With DFT (r2SCAN), we obtain for NiNb3Se6 (10-11) in P6_322, no. 182 (Se-terminated, with Se, Nb, Se, Se, Nb, Se, Se, Nb, Se and Ni beneath) a vacuum work function of 5.06 eV. With r2SCAN+rVV10, we obtain for NaIn3As2Se2 (100) in P-4m2, no. 115 (remark: may be polar) a surface energy of 0.63 J/m². With r2SCAN with spin–orbit coupling, we obtain for FeZrTe in F-43m (remark: The undoped crystal's own electrons and holes change the coefficient by 10 μV/K or more up to 10¹⁸ per cm³ at 900 K, and the second set's often at heavier doping and lower temperature too. Those values hang on the gap, and on giving electrons and holes the same relaxation time. r2SCAN usually makes a gap too narrow. HSE06 gives these bands a gap of 1.77 eV) a number density of carriers of each sign without doping at 900 K of 2.9e+17 cm^-3. Calculations on the junction between LaInO3 and BaZr0.25Ti0.75O3, pseudomorphic on Ba0.5Pb0.5SnO3(001) with a dielectric-dependent hybrid with spin–orbit coupling (remark: this method failed a lab check: barrier for electrons) yield a ΔEc (second layer relative to the first layer) of -1.454 eV. Calculations on LiCaPuO5 in C2/c with r2SCAN shifted to the HSE06 gap yield a photon energy at which the direct absorption coefficient reaches 1 μm⁻¹ of 3.30 eV, a calculated energy difference ΔE (absorption onset minus band gap) of 0.21 eV, a photon energy at which the direct absorption coefficient reaches 10 μm⁻¹ of 3.52 eV, an α_dir(589 nm) of 0.00 per μm and a theoretical maximum power conversion efficiency of a 0.5 μm thick solar cell from direct absorption of 2.2 %. Calculations on GaGeV8S16 in P-4m2, no. 115 with DFT (r2SCAN) yield a rigidity modulus of 48.0 GPa, a modulus of elasticity of 118 GPa, a Poisson's ratio σ of 0.23, a density ρ of 3.81 g cm⁻³, a hydrostatic bulk modulus of 71.7 GPa and a universal anisotropy index (5G_V/GR + KV/KR − 6) of 0.11. Calculations on Y on Al's site in amorphous MgAl2O4 with hybrid DFT (HSE06) (remark: this method failed its lab check; a learned potential made the glass; the carrier often lies away from the defect) yield a SD of the (+1/0) level above EV over sites of 0.34 eV. Calculations on a (110) film of Sr4ZnIn (about 8 Å thick, with Cd for the outermost In) with HSE12+SOC yield a calculated Eg of 0.00 eV.